DFT results

lithium magnesium borate in C2/c by r²SCAN => unit cell volume 451.2 Å³, number of formula units Z 8
Ta2WMo2 in Cm by PET-OMat-S (machine-learned potential) => unit cell volume (Z = 2) 167.4 Å³
MgMoN2 in P63/mmc by CHGNet 0.3.0+D3(BJ) (machine-learned potential) => unit cell volume 76.70 Å³, number of atoms in the cell 8
PtNi6 in C2/m by GGA-PBEsol => unit cell volume (Z = 2) 156.3 Å³
LiAgTe in F-43m by GGA-PBEsol => unit cell volume 265.1 Å³, number of atoms in the cell 12, volume per atom 22.09 Å³
W3ReO12 in I4mm by SevenNet-l3i5 (machine-learned potential) (remark: doubtful) => unit cell volume (32 atoms) 454.9 Å³
BiBa2NbO6 in P4/mmm by GGA-PBEsol => unit cell volume (10 atoms) 157.5 Å³
Au2CrO6 in C2/c by GGA-PBE => unit cell volume (36 atoms) 929.5 Å³, volume per atom 25.82 Å³
RbAgSeTe2 in C2/c by GGA-PBEsol => unit cell volume 632.4 Å³, number of atoms in the cell 20
La2YLuO6 in R3 by HSE => unit cell volume (hexagonal axes, Z = 3) 473.4 Å³, volume per atom 15.78 Å³
antiperovskite Gd3AlC by GGA-PBE => unit cell volume 120.4 Å³, number of formula units Z 1
CaGeN in P4/nmm by HSE => unit cell volume (Z = 2) 95.04 Å³
Hf3CN2 in Immm by PET-OMat-S (machine-learned potential) => unit cell volume 143.6 Å³, number of atoms in the cell 12, volume per atom 11.97 Å³
Sn2Bi2Te2S3 in Cm by r²SCAN => unit cell volume (18 atoms) 563.3 Å³
Rb2LiGaF6 in Fm-3m by r²SCAN => unit cell volume (40 atoms) 542.3 Å³
ZrAuAl in Pnma by GGA-PBEsol => unit cell volume 217.3 Å³, number of atoms in the cell 12, volume per atom 18.11 Å³